When tetragonal copper cadmium germanium selenide is calculated with BEEF-vdW, the cell volume (Z = 2) is 393.8 Å³.
When KGdBe2Ge2 [P-3m1] is calculated with r2SCAN meta-GGA, the cell volume is 128.6 Å³ and the number of formula units Z is 1.
When LuIn2Bi2As [P-6m2] is calculated with r2SCAN+rVV10, the cell volume (Z = 1) is 218.3 Å³.
When InCdF3 [Pm-3m] is calculated with DFT-LDA, the cell volume is 80.34 Å³ and the number of formula units Z is 1.
We ran r2SCAN meta-GGA on Cs2AuH5 [I4mm] and found that its cell volume (16 atoms) is 371.4 Å³ and its volume per atom is 23.21 Å³.
When LiPbPO4 [Pna2_1] is calculated with r2SCAN meta-GGA, the cell volume is 737.5 Å³ and the number of atoms in the cell is 56.
We ran r2SCAN meta-GGA on K2Mg3PbP4 [C222] and found that its cell volume is 526.9 Å³ and its number of atoms in the cell is 20.
We ran GFN1-xTB (tight binding) on ordered In0.25Al0.75P0.75Sb0.25 [R3m] and found that its cell volume (hexagonal axes, 24 atoms) is 554.5 Å³.
When LaY2TiO6 [P3m1] is calculated with GGA-PBEsol, the cell volume is 129.4 Å³, the number of atoms in the cell is 10 and the volume per atom is 12.94 Å³.
We ran r2SCAN meta-GGA on Pt7Cu [Fm-3m] and found that its cell volume is 475.8 Å³, its number of atoms in the cell is 32 and its volume per atom is 14.87 Å³.
When Ca2Al2Ge3 [C2/m] is calculated with r2SCAN meta-GGA, the cell volume (28 atoms) is 659.4 Å³.
When Si6C5Ge [P3m1] is calculated with rev-vdW-DF2, the cell volume is 147.7 Å³ and the number of formula units Z is 1.
When ZrCuAg [P4/nmm] is calculated with HSE06 hybrid DFT, the cell volume (Z = 2) is 105.9 Å³.
We ran EAM (force field) on Ag [Fm-3m] and found that its cell volume is 68.42 Å³ and its number of atoms in the cell is 4.
We ran r2SCAN+rVV10 on C12H19NOZn [P-1] and found that its cell volume (Z = 2) is 576.6 Å³ and its volume per atom is 8.480 Å³.
When fcc Ir [Fm-3m] is calculated with r2SCAN meta-GGA, the cell volume is 56.85 Å³ and the number of atoms in the cell is 4.
We ran GGA-PBE on LaCuPb [P6_3/mmc] and found that its cell volume is 158.8 Å³ and its number of atoms in the cell is 6.
We ran r2SCAN+rVV10 on NaInGeTe4 [I-4] and found that its cell volume (Z = 2) is 487.8 Å³.
We ran GGA-PBE on alpha-elemental tin and found that its cell volume (8 atoms) is 297.8 Å³ and its volume per atom is 37.22 Å³.
When CrB-type HfPt is calculated with optB86b-vdW, the cell volume is 148.4 Å³ and the number of formula units Z is 4.
We ran MACE-MPA-0 (machine-learned potential) on Y3RhZn2 [P4/mmm] and found that its cell volume (6 atoms) is 131.7 Å³.
We ran GGA-PBEsol on ordered BaZr0.5Ti0.5O3 [P4/mmm] and found that its cell volume is 137.2 Å³ and its number of atoms in the cell is 10.
We ran r2SCAN meta-GGA on aluminium nitride [P-6m2] and found that its cell volume (2 atoms) is 17.66 Å³ and its volume per atom is 8.832 Å³.
When Rb2PbHgCl6 [R-3] is calculated with r2SCAN+rVV10, the cell volume (hexagonal axes) is 922.2 Å³ and the number of atoms in the cell is 30.